Computed values

- AuYOS in Cmme: r2SCAN conventional cell volume (16 atoms) 282.3 Å³
- NbTiN$_2$ in P2/m: PET-OMat-S (machine-learned potential) conventional cell volume (Z = 3) 124.0 Å³, volume per atom 10.33 Å³
- SrRuO3 in Cmcm: MACE-MPA-0 (machine-learned potential) conventional cell volume 250.5 Å³, number of atoms in the cell 20, volume per atom 12.52 Å³
- Al$_4$Pt$_2$Mn in R$\bar{3}$m: r²SCAN+rVV10 conventional cell volume (hexagonal axes) 320.7 Å³, number of formula units Z 3
- TbN in Fm-3m: PBEsol, at 300 K with vibrations, on the crystal relaxed again in that conventional cell volume 118.2 Å³, number of formula units Z 4, volume per atom 14.77 Å³
- BiPd$_2$Ca$_5$ in I4/mcm: LDA conventional cell volume 843.8 Å³, number of atoms in the cell 32
- TaRh2Ga in I4/mmm: HSE06 conventional cell volume 116.6 Å³, number of atoms in the cell 8
- Nb$_2$TaGe$_6$ in C222: PET-OMat-S (machine-learned potential) conventional cell volume (Z = 2) 296.6 Å³
- Mo$_8$Nb in I4/mmm: PBEsol conventional cell volume 279.7 Å³, number of atoms in the cell 18, volume per atom 15.54 Å³
- Cu2TiSe2Te in Imm2: r2SCAN conventional cell volume 281.1 Å³, number of atoms in the cell 12
- PbZnSSe in R3m: MACE-MPA-0 (machine-learned potential) conventional cell volume (hexagonal axes, Z = 3) 351.0 Å³
- PtTe$_2$ (platinum ditelluride) in C2/m: PBE+D3(BJ) conventional cell volume (Z = 2) 144.6 Å³
- InBNP in Pmc2$_1$: PBEsol conventional cell volume (8 atoms) 109.1 Å³
- ZrTa2NbB4 in Pmm2: r2SCAN conventional cell volume 94.48 Å³, number of formula units Z 1
- PtZrSSe$_3$ in Pm: r²SCAN+D3(BJ) conventional cell volume (6 atoms) 134.6 Å³
- CoSr$_2$C$_4$ in P$\bar{1}$: r2SCAN conventional cell volume 226.1 Å³, number of atoms in the cell 14
- Nb2V3Al in R-3m: HSE12s conventional cell volume (hexagonal axes) 269.4 Å³, number of atoms in the cell 18, volume per atom 14.97 Å³
- PuULa$_2$N$_4$ in P2/m: r2SCAN conventional cell volume 131.2 Å³, number of formula units Z 1
- AlAu$_2$Ag in P6$_3$/mmc: r²SCAN+SOC conventional cell volume (8 atoms) 142.0 Å³
- MgBeO$_2$ in P3m1: MACE-MPA-0+D3(BJ) (machine-learned potential) conventional cell volume 37.81 Å³, number of formula units Z 1
- Al$_2$InSc$_2$N$_5$ in R3m: SevenNet-0+D3(BJ) (machine-learned potential) conventional cell volume (hexagonal axes) 308.8 Å³, number of atoms in the cell 30
- Co$_5$WTi$_6$ in Immm: EAM (force field) conventional cell volume (Z = 2) 355.3 Å³
- IrMnLiH$_6$ in F$\bar{4}$3m: r2SCAN conventional cell volume (Z = 4) 286.2 Å³
- Ni$_5$SiB in P4/mmm: r2SCAN conventional cell volume (7 atoms) 69.44 Å³, volume per atom 9.920 Å³